[HSEsol] K₃SbSe₄ (R3c): total spin moment = 0.00 μB per formula unit
[r2SCAN] Sr₃Au₂O₄ (C2/m): total spin moment = 0.00 μB per formula unit
[r2SCAN] CaV₃O₈ (Cm) (remark: the magnetic order is undecided): total spin moment = 1.00 μB per formula unit
[r2SCAN] LiPd₆Ge (Fm-3m): total spin moment = 0.00 μB per formula unit
[PBEsol+SOC] MgSc₃Co₂ (P4/mmm): total spin moment = 0.84 μB per formula unit
[SCAN] PbSrRu2O6 (Fm-3m) (remark: another spin order may be lower): total spin moment = 4.00 μB per formula unit
[LDA] PdSiSe (P2₁3): total spin moment = 0.00 μB per formula unit
[HSE06] Sr₃Fe₂O₅ (Immm) (remark: other calculations of this phase find no net moment): total spin moment = 8.0 μB per formula unit
[r2SCAN] Ce₃EuErN₅ (P-1) (remark: 4f moments left out; the magnetic order is undecided): total spin moment = 0.00 μB per formula unit
[r2SCAN] Na2CaPt (Cmcm): total spin moment = 0.00 μB per formula unit
[r2SCAN] Ag₂MgGeS₄ (Pc): total spin moment = 0.00 μB per formula unit
[r²SCAN+rVV10] Y₅Ge₄Se₁₄ (P1): total spin moment = 0.00 μB per formula unit
[HSE06] CuMnO2 (P-1): total spin moment = 0.00 μB per formula unit
[r²SCAN+rVV10] rhombohedral perovskite LaCuO₃: total spin moment = 0.00 μB per formula unit
[r²SCAN+rVV10] La₂CdPtO₆ (P2₁/c): total spin moment = 0.00 μB per formula unit
[r²SCAN+rVV10] CaLa₄N₄ (I4/m) (remark: the magnetic order is undecided): total spin moment = 1.02 μB per formula unit
[r2SCAN] Lu2NbRu2Os (P4/mmm): total spin moment = 0.00 μB per formula unit
[r²SCAN+rVV10] Zr₃O₅Se (R-3m): total spin moment = 0.00 μB per formula unit
[HSE06] NaLiGe₄O₉ (Pca2₁): total spin moment = 0.00 μB per formula unit
[r²SCAN+U] V2Mo3O14 (P2/c): total spin moment = 0.00 μB per formula unit
[r2SCAN] NaAgWO₄ (P2₁): total spin moment = 0.00 μB per formula unit
[r2SCAN] Sr₂CaBiO₆ (R-3): total spin moment = 1.0 μB per formula unit
[r2SCAN] Fe3PtP8 (P2/m): total spin moment = 0.00 μB per formula unit
[LDA] Nb₃Te₄ (P6₃/m): total spin moment = 0.00 μB per formula unit
[r²SCAN+U] Nd₃Fe₄O₁₂ (Pm) (remark: 4f moments left out): total spin moment = 0.00 μB per formula unit
[r2SCAN] Li₄IrO₅ (P-1): total spin moment = 0.00 μB per formula unit
[r²SCAN+rVV10] Ba₂NdAlO₅ (P2₁) (remark: 4f moments left out): total spin moment = 0.00 μB per formula unit
[r²SCAN+rVV10] Na2HgSnSe4 (I-4): total spin moment = 0.00 μB per formula unit
[r2SCAN] AgZn₂BO₄ (I-42m): total spin moment = 0.00 μB per formula unit
[HISS] BaEu₂Cu₆Al₃ (C2/m) (remark: another spin order may be lower): total spin moment = 15.23 μB per formula unit
[PBE] BiVO₄ (Cmcm): total spin moment = 0.00 μB per formula unit
[PBE+U] Ni₂BiGaO₅ (Cmcm): total spin moment = 0.00 μB per formula unit